r2SCAN + spin-orbit coupling run on AgPtF5 (C2/c), holes (remark: The undoped crystal's own electrons and holes change the coefficient by 10 μV/K or more up to 10²⁰ per cm³ at 600 K and up to 10²¹ at 900 K, and the second set's often at heavier doping and lower temperature too. Those values, of which some even have their sign reversed, hang on the gap, and on giving electrons and holes the same relaxation time. r2SCAN usually makes a gap too narrow. HSE06 gives these bands a gap of 1.82 eV; The holes are so heavy that they may hop rather than move in bands, which the calculation assumes) finished: peak relaxation-time-normalized power factor at 300 K = 7.2 ×10¹⁰ W/(m K² s), peak relaxation-time-normalized power factor at 600 K = 6.5 ×10¹⁰ W/(m K² s), peak relaxation-time-normalized power factor at 900 K = 3.8 ×10¹⁰ W/(m K² s)
r2SCAN run on scheelite ZrGeO4, rhenium at the germanium position, sublattice concentration 1/8 finished: energy of substitution = 3.01 eV
r2SCAN with HSE06 band edges run on YAs on SiGe(001) (remark: this method failed a lab check: a barrier's change between two nitrides or other such compounds on Si or Ge) finished: n-type SBH = 0.459 eV, p-type SBH = 0.575 eV
HSE06 + spin-orbit coupling run on ordered Hg0.5Zn0.5Se (Pmn21) finished: relaxation-time-normalized electrical conductivity of the undoped crystal parallel to the a axis at 900 K = 0.035 ×10¹⁸ per Ω m s, relaxation-time-normalized electrical conductivity of the undoped crystal parallel to the b axis at 600 K = 0.0010 ×10¹⁸ per Ω m s, relaxation-time-normalized electrical conductivity of the undoped crystal parallel to the b axis at 900 K = 0.027 ×10¹⁸ per Ω m s, c-axis electrical conductivity per relaxation time σ/τ of the undoped material at 600 K = 0.00099 ×10¹⁸ per Ω m s, c-axis electrical conductivity per relaxation time σ/τ of the undoped material at 900 K = 0.026 ×10¹⁸ per Ω m s
r2SCAN+rVV10 and r2SCAN run on Ba6TeSe2S3 (C2/m) finished: hole Fröhlich coupling constant = 2.68, Eb (hole polaron) = 71 meV, polaron effective mass mp* (holes) = 1.3 m0, effective LO phonon energy ħω_LO = 25 meV
r2SCAN+rVV10 run on BaLa5Te8 (I-4) finished: Bader volume averaged over Ba sites = 26.2 Å³, Bader volume averaged over La sites = 23.6 Å³, Bader volume averaged over Te sites = 40.1 Å³
r2SCAN with HSE06 band edges run on ScPd/6H-SiC(000-1) interface (remark: this method failed its lab check) finished: n-type SBH = 1.64 eV, p-type SBH = 1.27 eV
r2SCAN+rVV10 run on ThVO4Br (Cmcm) finished: mean atomic volume = 17.9 Å^3/atom
PBEsol run on Mg4Zn2S4TeSe (Cm) finished: calculated density = 3.324 g/cc, mean nearest-neighbor separation = 2.405 Å, length of lattice vector a = 7.051 Å, lattice constant b = 12.04 Å, c = 6.622 Å, interaxial angle β in the conventional cell = 90.22 deg
r2SCAN+rVV10 run on non-crystalline silicon zirconium boron oxynitride (Zr/(Si+Zr+B) = 0.21, B/(Si+Zr+B) = 0.09, N/(N+O) = 0.16) (remark: a learned potential made the glass) finished: vibrational specific heat (harmonic, T = 100 K) = 0.222 J g⁻¹ K⁻¹, vibrational specific heat (harmonic, T = 150 K) = 0.351 J g⁻¹ K⁻¹, vibrational specific heat (harmonic, T = 200 K) = 0.460 J g⁻¹ K⁻¹, vibrational specific heat (harmonic, T = 250 K) = 0.551 J g⁻¹ K⁻¹, vibrational specific heat (harmonic, T = 300 K) = 0.627 J g⁻¹ K⁻¹, vibrational specific heat (harmonic, T = 400 K) = 0.742 J g⁻¹ K⁻¹
HSE06 run on Rb2KAl3F12 (R-3m) finished: theoretical smallest direct gap = 9.28 eV, theoretical E_gap with SO coupling = 9.22 eV
r2SCAN run on MgNi3Ga2 (P6/mmm) finished: Ni-3d N(EF) per eV per Ni atom = 0.30, Ga-4s N(EF) per eV per Ga atom = 0.031, Ga-4p N(EF) per eV per Ga atom = 0.29
r2SCAN run on Li4BeO3 (Cc) finished: energy separation between the two highest valence bands = 0.00 eV
r2SCAN run on Ca3Pt2Au (Cmmm) finished: volume-normalized absorption cross section of a small nanosphere in water (400–700 nm) = 29 μm²/μm³, volume-normalized absorption cross section of a small nanosphere in water (700–1350 nm) = 4.5 μm²/μm³
r2SCAN run on CuCd (Pnma) (remark: without LO-TO splitting) finished: highest Γ-point phonon frequency = 185 cm-1
r2SCAN run on Cs4Au3As (Pmm2) finished: lightness in the CIE L*a*b* color space = 61, CIELAB a* = 4, yellowness (b*) = -6, C* (CIELAB color) = 7
r2SCAN+rVV10 run on Ti2AlC(0001) on cubic BN(100), fit 2 (remark: this method failed a lab check: work of separation) finished: interface separation energy = 5.69 J/m²
r2SCAN run on rhombohedral V2O3, (10-10)-plane biaxial strain: -3.6%, cell clamped out of plane finished: net spin moment = 0.80 μB per atom
r2SCAN run on Y2NiIr4Ge3 (P-4m2) finished: stiffness coefficient c11 = 242 GPa, stiffness coefficient c12 = 134 GPa, stiffness coefficient c13 = 152 GPa, stiffness coefficient c33 = 254 GPa, stiffness coefficient c44 = 47.7 GPa, stiffness coefficient c66 = 74.1 GPa
r2SCAN+U run on TiV3O9 (Cc) finished: Curie temperature TC = 10 K, mean-field critical temperature = 14 K, θCW = 14 K, magnon band width = 12 meV, spin-wave stiffness = 43 meV Å², A_exch = 0.08 pJ/m
MACE-MPA-0 (machine-learned potential) run on ordered Na0.5Li1.5Te (P-4m2) finished: lowest ω_opt(Γ) (< 0 if imaginary) = 66.04 cm-1
vdW-DF3-opt1 run on Tl2Se3 (P-1), sulfur at the selenium position (site 2 of 2), sublattice concentration 1/18 finished: theoretical largest gap near EF = 0.565 eV, theoretical HOMO-LUMO gap = 0.565 eV
HSE06 run on V(CO3)2 (I-42d) finished: theoretical band gap Eg = 2.34 eV
r2SCAN run on Y3MgSc3S8 (R-3m) finished: formation energy = -2.18 eV per atom